Simulation summary

HfBa₂GeO₆ (space group Fm3̄m); HSE06; theoretical lowest direct bandgap: 5.88 eV
RuCrP₄ (space group P2/m); HSE06; theoretical lowest direct bandgap: 1.15 eV
AlMgLiF₆ (space group P4₂nm); HSE06; theoretical lowest direct bandgap: 10.09 eV
NaSeCN (space group R3m); HSE06; theoretical lowest direct bandgap: 4.41 eV